## Lu5S2 (space group C2/c)
r²SCAN results
magnetic moment: 0.00 μB/formula unit

## Mn3Al4Si2 (space group C2)
r²SCAN results
magnetic moment: 0.69 μB/formula unit

## orthorhombic Ca7K2 (space group Cmcm, no. 63)
r2SCAN+rVV10 results
magnetic moment: 0.00 μB/formula unit

## monoclinic AlGaP12N22 (space group Pm, no. 6)
r2SCAN+rVV10 results
magnetic moment: 0.00 μB/formula unit

## weberite-type NbPr3O7
r²SCAN results
remark: 4f moments left out
magnetic moment: 0.00 μB/formula unit

## rhombohedral OsK3N3 (space group R-3c, no. 167)
r2SCAN+rVV10 results
magnetic moment: 0.00 μB/formula unit

## monoclinic Pt2Se5Br4 (space group P2/m, no. 10)
r2SCAN+D4 results
magnetic moment: 0.00 μB/formula unit

## ilmenite sodium bismuthate
r2SCANh results
magnetic moment: 0.00 μB/formula unit

## trigonal CuCoRhIr (space group P3m1, no. 156)
HSE06 results
remark: another spin order may be lower
magnetic moment: 3.51 μB/formula unit

## KTlSe3 (space group Cmc21)
r²SCAN results
magnetic moment: 0.00 μB/formula unit

## orthorhombic NbMnI6 (space group Pnnm, no. 58)
r2SCAN+U+rVV10 results
remark: the magnetic order is undecided
magnetic moment: 4.0 μB/formula unit

## tetragonal PbPd2La2 (space group P4/mbm, no. 127)
PBE results
magnetic moment: 0.00 μB/formula unit

## cubic InAuPtSc (space group F-43m, no. 216)
PBE results
magnetic moment: 0.00 μB/formula unit

## monoclinic Mn4GeSi (space group P2/m, no. 10)
r²SCAN results
magnetic moment: 0.00 μB/formula unit

## trigonal Sn4In7Mg4Y3N18 (space group P3, no. 143)
r²SCAN results
magnetic moment: 0.00 μB/formula unit

## tetragonal VFe2LiS4 (space group P-42m, no. 111)
r2SCAN+rVV10 results
magnetic moment: 0.00 μB/formula unit

## AlMoO4 (space group Cmmm)
r2SCAN+U results
magnetic moment: 0.00 μB/formula unit

## tetragonal SnGa2CdN4 (space group I-4, no. 82)
r²SCAN results
magnetic moment: 0.00 μB/formula unit

## hexagonal iron germanide (space group P6/mmm, no. 191)
PBE results
remark: other calculations of this phase find no net moment
magnetic moment: 1.36 μB/formula unit

## NiCo2SiO4 (space group Cm)
r2SCAN+U results
magnetic moment: 6.0 μB/formula unit

## monoclinic Y3C4I2 (space group C2/m, no. 12)
rev-vdW-DF2 results
magnetic moment: 0.00 μB/formula unit

## monoclinic chromium(II) fluoride (CrF2) (space group P21/c, no. 14)
PBEsol+U results
remark: other calculations of this phase find no net moment
magnetic moment: 4.00 μB/formula unit

## cubic Al4CuCdO8 (space group F-43m, no. 216)
LDA results
remark: another spin order may be lower
magnetic moment: 1.00 μB/formula unit

## tetragonal AgCo2Sc (space group P4/mmm, no. 123)
WC results
remark: another spin order may be lower
magnetic moment: 1.71 μB/formula unit